DFT results

According to rVV10, hexagonal LaFCl2 (P63/mmc, #194) has a unit cell volume (8 atoms) of 192.0 Å³. At the TPSS level, NaCl shows a unit cell volume (8 atoms) of 183.5 Å³. According to DFT (r2SCAN), triclinic Al6As4O15 (P-1, #2) has a volume of the conventional unit cell of 646.0 Å³ and a number of formula units Z of 2. At the DFT (r2SCAN) level, tetragonal Zn2Pd2Ca (I4/mmm, #139) shows a cell volume of 186.8 Å³, a number of formula units Z of 2 and a volume per atom of 18.68 Å³. According to DFT (r2SCAN), Ba2MgWN4 (Pmmn) has a unit cell volume of 286.9 Å³, a number of formula units Z of 2 and a volume per atom of 17.93 Å³. At the hybrid DFT (HSE06) level, trigonal Mg2Ba2AsPH2 (P31m, #157) shows a unit cell volume of 520.5 Å³, a number of atoms in the cell of 24 and a volume per atom of 21.69 Å³. According to DFT (r2SCAN), monoclinic Ca3NaSbTe5 (Cm, #8) has a volume of the conventional unit cell (Z = 2) of 646.2 Å³. At the r2SCAN0 level, Cs3Li2F5 (Amm2) shows a volume of the unit cell of 419.0 Å³ and a number of atoms in the cell of 20. At the PET-MAD-S 1.6 (machine-learned potential) level, Ge2SiC (Pmm2) (remark: doubtful: it relaxed to a cell whose proportions differ from the given one's by over 8%) shows a unit cell volume (4 atoms) of 63.65 Å³ and a volume per atom of 15.91 Å³. At the r2SCAN+U level, BeB2O4 (Cc) shows a volume of the unit cell (Z = 8) of 398.7 Å³. At the DFT (r2SCAN) level, hexagonal Ti3RbN4 (P63/mmc, #194) shows a volume of the conventional unit cell of 184.8 Å³, a number of atoms in the cell of 16 and a volume per atom of 11.55 Å³. According to r2SCAN+rVV10, C4H4CaO6 (C2/c) has a unit cell volume (120 atoms) of 1097 Å³.